We ran PET-MAD-S 1.6 (machine-learned potential) on AlB2-type YB2 (P6/mmm) and found that its volume of the conventional unit cell (3 atoms) is 36.71 Å³ and its volume per atom is 12.24 Å³.
When SiSn (Pm-3m, No. 221) is calculated with DFT-r2SCAN, the volume of the conventional unit cell is 41.74 Å³ and the number of formula units Z is 1.
We ran DFT-r2SCAN on BiAlO3 (Cm) and found that its volume of the conventional unit cell is 118.9 Å³ and its number of formula units Z is 2.
We ran r²SCAN+U+rVV10 on CrTiF7 (C2221) and found that its volume of the conventional unit cell (Z = 4) is 414.4 Å³.
When PbMgSSe (P-6m2, No. 187) is calculated with DFT-PBEsol, the volume of the conventional unit cell is 183.9 Å³, the number of formula units Z is 2 and the volume per atom is 22.99 Å³.
We ran CHGNet 0.3.0 (machine-learned potential) on Al2Co3Ge2 (Immm, No. 71) and found that its volume of the conventional unit cell (14 atoms) is 182.5 Å³ and its volume per atom is 13.04 Å³.
When Ga2TeSe (R3m, No. 160) is calculated with rVV10, the volume of the conventional unit cell (hexagonal axes) is 342.2 Å³, the number of formula units Z is 3 and the volume per atom is 28.52 Å³.
We ran DFT-PBE on ordered AlAs0.5P0.5 (P-4m2, No. 115) and found that its volume of the conventional unit cell is 88.55 Å³, its number of atoms in the cell is 4 and its volume per atom is 22.14 Å³.
We ran PBE+D4 on Sr2NH (R-3m, No. 166) and found that its volume of the conventional unit cell (hexagonal axes) is 234.7 Å³ and its number of formula units Z is 3.
We ran DFT-r2SCAN on AlW (P-6m2, No. 187) and found that its volume of the conventional unit cell is 30.84 Å³ and its number of atoms in the cell is 2.
When ordered Cs0.5Rb1.5N3I (P4, No. 75) is calculated with DFT-r2SCAN, the volume of the conventional unit cell is 331.5 Å³ and the number of atoms in the cell is 12.
We ran DFT-HSE06 on K2CdGeSe2S2 (C2) and found that its volume of the conventional unit cell is 430.0 Å³, its number of formula units Z is 2 and its volume per atom is 26.87 Å³.
When GaBN2 (Pmm2, No. 25) is calculated with r²SCAN+rVV10, the volume of the conventional unit cell (Z = 2) is 88.97 Å³.
We ran MACE-MPA-0 (machine-learned potential) on Ba4Cu2O4IClBr2 (Amm2) and found that its volume of the conventional unit cell (28 atoms) is 686.8 Å³ and its volume per atom is 24.53 Å³.
When ε-TiH2 (I4/mmm, No. 139) is calculated with LAK, the volume of the conventional unit cell is 43.92 Å³ and the number of formula units Z is 2.
When NbWP2Cl2 (P-6m2) is calculated with PBE+D3(BJ), the volume of the conventional unit cell is 103.2 Å³ and the number of atoms in the cell is 6.